compound; space group; system; measured; theory; remark; result
TaRhAu; I4mm; (001) in-plane biaxial strain of -3.6%; -; TPSS; -; "DOS near E_F (about ±0.2 eV) 0.671 states/eV per atom; mean Fermi velocity ⟨v_F⟩ 3.527 10⁵ m/s"
YSc3Cu4; P4/mmm; -; -; AM05; -; DOS near E_F (about ±0.2 eV) 0.655 states/eV per atom
PbHg4Te3Se2; C2/m; -; -; GGA-PBEsol; -; DOS near E_F (about ±0.2 eV) 0.416 states/eV per atom
CoPdAuAgSn4; Cm; -; -; GGA-PBEsol; -; DOS near E_F (about ±0.2 eV) 0.531 states/eV per atom
Nb2W; I4/mmm; -; -; r²SCAN; -; "DOS near E_F (about ±0.2 eV) 0.957 states/eV per atom; mean Fermi velocity ⟨v_F⟩ 5.350 10⁵ m/s"
B2 RhIn; -; -3% (001) biaxial strain, out-of-plane dimension fixed; -; r2SCAN+rVV10; -; "DOS near E_F (about ±0.2 eV) 0.399 states/eV per atom; mean Fermi velocity ⟨v_F⟩ 5.433 10⁵ m/s; energy relative to the unstrained structure 35.51 meV per atom; direction-averaged in-plane stress σ_ip (positive for tension) -12.44 GPa"
Ti2CuAl2; I4mm; (001) in-plane biaxial strain of +2%; -; WC; -; DOS near E_F (about ±0.2 eV) 0.674 states/eV per atom
HfNbCu; P4/nmm; lattice fixed to that of HfMoCu; -; AM05; -; DOS near E_F (about ±0.2 eV) 0.746 states/eV per atom
BaAu2; P6/mmm; -; -; mBEEF; doubtful; "DOS near E_F (about ±0.2 eV) 0.373 states/eV per atom; mean Fermi velocity ⟨v_F⟩ 5.789 10⁵ m/s"
Ru3Ga2Al; Cmmm; (010) surface, 6.3 Å film; -; r²SCAN; -; DOS near E_F (about ±0.2 eV) 0.935 states/eV per atom
CuAl2Se4; I-42m; (101) surface, 19.1 Å film; -; optB86b-vdW; -; DOS near E_F (about ±0.2 eV) 0.686 states/eV per atom
Ag2Ga3; P-3m1; -; -; r²SCAN; -; DOS near E_F (about ±0.2 eV) 0.377 states/eV per atom
TiPt6Pd; P4/mmm; -; -; HSE06; -; DOS near E_F (about ±0.2 eV) 0.670 states/eV per atom
Sc3Ru3BP2; P-62m; (10-10) slab, 22.6 Å thick; -; HSE12s; -; DOS near E_F (about ±0.2 eV) 0.213 states/eV per atom
Ag2Sn; I4/mmm; -; -; LDA; -; DOS near E_F (about ±0.2 eV) 0.326 states/eV per atom
Pt5Mg; P4/mmm; -; -; r²SCAN; -; DOS near E_F (about ±0.2 eV) 1.148 states/eV per atom
SnGe6C; P3m1; +1.5% uniaxial strain along [0001]; -; HSE06; -; DOS near E_F (about ±0.2 eV) 0.128 states/eV per atom
TaC; P6_3mc; lattice fixed to that of TaN; -; LDA; -; DOS near E_F (about ±0.2 eV) 0.750 states/eV per atom
Zr2MoPt; Fm-3m; -; -; optB88-vdW; -; "DOS near E_F (about ±0.2 eV) 0.463 states/eV per atom; mean Fermi velocity ⟨v_F⟩ 4.309 10⁵ m/s"
AuIn2; Fm-3m; -0.8% strain applied along the [111] axis; -; LDA; -; "DOS near E_F (about ±0.2 eV) 0.341 states/eV per atom; mean Fermi velocity ⟨v_F⟩ 11.62 10⁵ m/s"
SrPbCu2Sb2; P-3m1; -; -; BEEF-vdW; -; DOS near E_F (about ±0.2 eV) 0.152 states/eV per atom
Mn4N; Pm-3m; +3% (110) biaxial strain, out-of-plane dimension fixed; unstrained Mn4N (ε, Pm-3m): ordered moment 3.53 μB (for Mn, 300 K, corner site Mn I (0,0,0), neutron diffraction); MS1; -; "DOS near E_F (about ±0.2 eV) 0.848 states/eV per atom; spin polarisation near the Fermi level 31.63 %; maximum site-projected spin moment 3.069 μB"
MgFe3O4; Pm-3m; parallel (FM) spin order; -; PBEsol+SOC; -; "DOS near E_F (about ±0.2 eV) 0.696 states/eV per atom; maximum site-projected spin moment 3.585 μB; maximum absolute local orbital moment 0.081 μB"
VCuAl; -; (001) thin film, approximately 8 Å thick, with Au on the outermost Cu sites; -; HISS; -; DOS near E_F (about ±0.2 eV) 0.460 states/eV per atom
TiRh2Al3; P4/mmm; (110) surface, 8.3 Å film; -; LDA; -; DOS near E_F (about ±0.2 eV) 0.672 states/eV per atom
LuScZnIn; I4/mmm; (110) in-plane biaxial strain of +3%; -; r2SCAN+SOC; -; "DOS near E_F (about ±0.2 eV) 0.669 states/eV per atom; energy relative to the unstrained structure 10.50 meV per atom; direction-averaged in-plane stress σ_ip (positive for tension) 2.606 GPa"
Hf4N; Cmce; -; -; MS-PBEl; -; DOS near E_F (about ±0.2 eV) 0.560 states/eV per atom
TiGaAs; P4/nmm; -; -; r²SCAN; -; "DOS near E_F (about ±0.2 eV) 0.634 states/eV per atom; Drude ħω_p (rms average over x, y and z) 5.132 eV; free-carrier plasma energy in the ab plane 5.360 eV; ħω_p,c 4.643 eV; ρ_0λ averaged over transport directions 10.07 10⁻¹⁶ Ω m²; resistivity–mean free path product in the basal plane 9.506 10⁻¹⁶ Ω m²"
La3Cu2Zn; P4/mmm; (110) slab, 10.3 Å thick; -; GGA-PBEsol; -; DOS near E_F (about ±0.2 eV) 1.050 states/eV per atom
face-centered cubic Au; -; +3% (111) biaxial strain, out-of-plane dimension fixed; unstrained Au (Fm-3m): plasma energy 8.6 eV (Drude fit to optical data), plasma energy 9.06 eV (Drude fit to measured dielectric function), plasma energy 9.02 eV (Drude fit to measurements, epsilon infinity taken as 1); GGA-PBEsol; -; "DOS near E_F (about ±0.2 eV) 0.295 states/eV per atom; mean Fermi velocity ⟨v_F⟩ 13.14 10⁵ m/s; Drude ħω_p (rms average over x, y and z) 8.668 eV; free-carrier plasma energy in the ab plane 8.641 eV; ħω_p,c 8.721 eV; ρ_0λ averaged over transport directions 8.700 10⁻¹⁶ Ω m²"
Ni5GaP; P4/mmm; (100) in-plane biaxial strain of +1.6%; -; GGA-PBEsol; -; "DOS near E_F (about ±0.2 eV) 0.188 states/eV per atom; energy relative to the unstrained structure 5.276 meV per atom; direction-averaged in-plane stress σ_ip (positive for tension) 4.559 GPa"
PtCoAl; C2/m; -; -; r²SCAN; -; "DOS near E_F (about ±0.2 eV) 0.533 states/eV per atom; spin polarisation near the Fermi level -50.46 %; maximum site-projected spin moment 1.709 μB"